When tetragonal VCr2B2 (P42/mnm, No. 136) is calculated with PBEsol, harmonic, the top-to-bottom frequency ratio of the lowest-lying gap in the PBEsol phonon spectrum (1 when there is no gap) is 1.44, the PBEsol zero-point energy is 77.4 meV/atom and the vibrational entropy at 298 K (PBEsol) is 71.0 J/(mol K).